Computed values

compound  symmetry  case  theory  remark  result  experimental value
BaNiRuO6  C2  -  r2SCAN+U  -  m*_DOS (electrons) 4.3 m0; conduction-band effective DOS at 300 K 2.3e+20 cm⁻³; ΔE to next CB (same spin) 0.25 eV; hole effective mass mh* 8.6 m0; mh* (DOS) 9.6 m0; valence band effective density of states Nv at 300 K 7.5e+20 cm⁻³  -
Sr2Ag3Zn  Fmmm  -  r2SCAN meta-GGA  -  partial DOS of Sr 4d states at EF per eV and Sr atom 0.60; partial DOS of Ag 4d states at EF per eV and Ag atom 0.030; partial DOS of Zn 3d states at EF per eV and Zn atom 0.005  -
NaH₂N  P-42₁m, No. 113  (001) biaxial strain, ε = -0.5%  HSE06+D3  -  unit-cell parameter a 4.288 Å; D_calc 1.701 g/cm^3; mean nearest-neighbour distance 1.376 Å; minimum first-shell distance around N 1.024 Å; largest N–ligand distance in the first coordination shell 1.024 Å; εzz (z normal to the (001) plane) 0.615 %  unstrained NaH2N (Fddd): density 1.39 g/cm³ (298 K)
BaMg₂AgSi  I4mm, No. 107  -  r2SCAN meta-GGA  -  resistivity × MFP, worst axis 20.0 ×10⁻¹⁶ Ω m²  -
Ni₂SbTe₂  P6₃/mmc, No. 194  -  r2SCAN+rVV10  metallic, and in good metals electrons carry most of the heat  r²SCAN Wiedemann-Franz electronic thermal conductivity κel at 300 K 24 W m-1 K-1; B/G 2.09; longitudinal sound velocity vL 3.36 km s⁻¹; transverse sound velocity 1.82 km s⁻¹; vm 2.03 km s⁻¹; Debye temperature θD 220 K; κph,min 0.51 W m-1 K-1  -
wurtsalt ZnZrN2  P3m1  -  a model fitted to full electron-phonon transport (PBEsol, on bands fitted to HSE06's, with spin-orbit coupling)  -  maximum p-type power factor (direction-averaged, from a model fitted to full matrix elements) 13 μW/(cm K²)  -
CuMgNiF6  P42nm  -  r2SCAN+U shifted to the HSE06 gap  -  photon energy hν at the 1 per micron onset of direct absorption 5.51 eV; computed absorption onset energy minus bandgap 1.33 eV; photon energy hν at the 10 per micron onset of direct absorption 6.09 eV; coefficient of direct absorption for 589 nm light 0.00 per μm; η_max of an ideal 0.5 μm thick solar cell (direct transitions only) 0.0 %  -
La₂MgPt₃Ge₄  P-4m2, No. 115  -  r2SCAN meta-GGA  -  partial DOS of La 5d states at EF per eV and La atom 0.48; partial DOS of La 4f states at EF per eV and La atom 0.10; partial DOS of Pt 5d states at EF per eV and Pt atom 0.26; partial DOS of Ge 4s states at EF per eV and Ge atom 0.072; partial DOS of Ge 4p states at EF per eV and Ge atom 0.33  -
Tl₃UCl₇  P1, No. 1  -  HSE06 hybrid DFT  -  computed minimum direct band gap 3.00 eV  -
NaIrO₂  R-3m, No. 166  -  r2SCAN meta-GGA  -  net magnetization 0.0 μ_B/atom  -
KAlH₄  Pnma, No. 62  -  r2SCAN meta-GGA  -  modulus of rigidity (G) 7.6 GPa; Young's modulus 19.0 GPa; negative ratio of transverse to axial strain 0.25; D_calc 1.28 g/cm^3; bulk modulus B 12.6 GPa; A^U 0.91  density 1.24 g/cm³
BiFe₂Cl₈  C2/m, No. 12  -  r2SCAN+U+rVV10 shifted to the HSE06 gap  -  refractive index at 589 nm at 18° to the c axis 1.82; index of refraction along b at a wavelength of 589 nm 1.99; RI at 589 nm (vibration direction 25° from a) 2.02  -